Calculated properties

[r2SCAN+U] monoclinic Cs1 O7 P2 Ti1 (#14): field gradient Vzz (Cs) = -7.99 ×10²¹ V/m², field gradient's asymmetry (Cs) = 0.80, quadrupole coupling size (Cs) = 0.663 MHz, highest NQR line (Cs) = 0.132 MHz, field gradient Vzz (Ti) = 6.61 ×10²¹ V/m², field gradient's asymmetry (Ti) = 0.11
[r2SCAN+U] monoclinic Na1 O8 P2 Pu1 (#12): field gradient Vzz (Na) = -2.33 ×10²¹ V/m², field gradient's asymmetry (Na) = 0.09, quadrupole coupling size (Na) = 5.86 MHz, highest NQR line (Na) = 2.93 MHz, field gradient Vzz (P) = -5.18 ×10²¹ V/m², field gradient's asymmetry (P) = 0.28
[r2SCAN meta-GGA] rhombohedral scandium beryllium arsenide ScBe₃As₃ (#148): field gradient Vzz (Sc) = -0.018 ×10²¹ V/m², field gradient's asymmetry (Sc) = 0.00, quadrupole coupling size (Sc) = 0.095 MHz, highest NQR line (Sc) = 0.020 MHz, field gradient Vzz (Be) = -0.127 ×10²¹ V/m², field gradient's asymmetry (Be) = 0.09
[r2SCAN+rVV10] tetragonal Ca1 Cl6 Ge1 Sn1 (#102): field gradient Vzz (Ge) = -1.31 ×10²¹ V/m², field gradient's asymmetry (Ge) = 0.08, quadrupole coupling size (Ge) = 6.20 MHz, highest NQR line (Ge) = 1.03 MHz
[r2SCAN meta-GGA] Ca3Cu4Ga2 (C2/m): field gradient Vzz (Ga) = 6.13 ×10²¹ V/m², field gradient's asymmetry (Ga) = 0.49, quadrupole coupling size (Ga) = 25.3 MHz, highest NQR line (Ga) = 13.2 MHz
[r2SCAN meta-GGA] CsK2Mg3H9 (R-3m): field gradient Vzz (Cs) = 0.79 ×10²¹ V/m², field gradient's asymmetry (Cs) = 0.00, quadrupole coupling size (Cs) = 0.065 MHz, highest NQR line (Cs) = 0.014 MHz, field gradient Vzz (K) = 0.57 ×10²¹ V/m², field gradient's asymmetry (K) = 0.00
[r2SCAN+rVV10] triclinic bismuth mercury fluoride Bi₂HgF₁₂ (#2): field gradient Vzz (Bi) = 11.3 ×10²¹ V/m², field gradient's asymmetry (Bi) = 0.21, quadrupole coupling size (Bi) = 115 MHz, highest NQR line (Bi) = 19.2 MHz
[r2SCAN meta-GGA] orthorhombic sodium dithiophosphate (Na₃PO₂S₂) (#61): field gradient Vzz (P) = 2.75 ×10²¹ V/m², field gradient's asymmetry (P) = 0.83
[r2SCAN meta-GGA] triclinic indium tin fluoride InSnF₄ (#2): field gradient Vzz (In) = -11.4 ×10²¹ V/m², field gradient's asymmetry (In) = 0.21, quadrupole coupling size (In) = 213 MHz, highest NQR line (In) = 35.4 MHz
[r2SCAN meta-GGA] tetragonal ScCrIr₄Ga₂ intermetallic (#123): field gradient Vzz (Sc) = -0.82 ×10²¹ V/m², field gradient's asymmetry (Sc) = 0.00, quadrupole coupling size (Sc) = 4.37 MHz, highest NQR line (Sc) = 0.937 MHz, field gradient's asymmetry (Cr) = 0.00
[r2SCAN+rVV10] orthorhombic cesium yttrium beryllium selenide CsYBeSe₃ (#63): field gradient Vzz (Be) = -0.37 ×10²¹ V/m², field gradient's asymmetry (Be) = 0.45, quadrupole coupling size (Be) = 0.475 MHz, highest NQR line (Be) = 0.246 MHz
[r2SCAN+rVV10] monoclinic H5 N1 O7 S2 (#14): field gradient Vzz (N) = 0.16 ×10²¹ V/m², field gradient's asymmetry (N) = 0.96, quadrupole coupling size (N) = 0.079 MHz, highest NQR line (N) = 0.079 MHz